First-principles data

Compound  Symmetry  Case  Theory  Remark  Result  observed
YLuNbAsO8  I-4m2  -  HSE06+BSE  doubtful  binding energy of the lowest direct exciton 0.869 eV; energy of the lowest bright exciton 5.134 eV; refractive index at 589 nm with excitons 1.985  -
rhombohedral COSe  No. 160  -  G0W0+BSE  -  binding energy of the lowest direct exciton 3.780 eV; energy of the lowest bright exciton 6.606 eV; refractive index at 589 nm with excitons 1.615  -
LaFBr2  P63/mmc  -  HSE06+BSE  doubtful  binding energy of the lowest direct exciton 0.993 eV; energy of the lowest bright exciton 4.162 eV; refractive index at 589 nm with excitons 1.987  -
orthorhombic NaBO2 (sodium metaborate)  No. 36  +3% strain applied along the [010] axis  HSE06+BSE  -  binding energy of the lowest direct exciton 1.355 eV; energy of the lowest bright exciton 4.660 eV; refractive index at 589 nm with excitons 1.587  unstrained NaBO2 (R-3c): refractive index = 1.57 (at 589 nm, middle principal value)
hexagonal SiHF3 (trifluorosilane)  No. 173  2 GPa  HSE06+BSE  -  binding energy of the lowest direct exciton 2.929 eV; energy of the lowest bright exciton 7.652 eV; refractive index at 589 nm with excitons 1.454  -
rhombohedral CH6BF4N3  No. 160  1 GPa  HSE06+BSE  -  binding energy of the lowest direct exciton 1.975 eV; energy of the lowest bright exciton 5.490 eV; refractive index at 589 nm with excitons 1.566  -
tetragonal ScTaO4 (scandium tantalate)  No. 119  -  HSE06+BSE  -  binding energy of the lowest direct exciton 0.549 eV; energy of the lowest bright exciton 4.024 eV; refractive index at 589 nm with excitons 2.176  -
CaTiF6  Fm-3m  +2% uniaxial strain along [110], other dimensions held  HSE06+BSE  -  binding energy of the lowest direct exciton 3.787 eV; energy of the lowest bright exciton 4.437 eV; refractive index at 589 nm with excitons 1.561  -
Na2MgGeSe4  I-4  at 1 GPa  HSE06+BSE  -  binding energy of the lowest direct exciton 0.580 eV  -
monoclinic LuNaAs2O7  No. 5  keeping the NaScAs2O7 lattice  HSE06+BSE  doubtful  binding energy of the lowest direct exciton 0.790 eV; energy of the lowest bright exciton 5.082 eV; refractive index at 589 nm with excitons 1.838  -
orthorhombic BSeCl  No. 38  +2% strain applied along the [010] axis  HSE06+BSE  -  binding energy of the lowest direct exciton 1.061 eV; energy of the lowest bright exciton 1.904 eV  -
tetragonal Rb2TeO2F4  No. 87  -2.25% strain applied along the [100] axis  G0W0+BSE  -  binding energy of the lowest direct exciton 3.227 eV; energy of the lowest bright exciton 4.843 eV; onset of strong absorption (10 per μm) 4.767 eV; reflectance at 589 nm 3.699 %; refractive index at 589 nm 1.476  -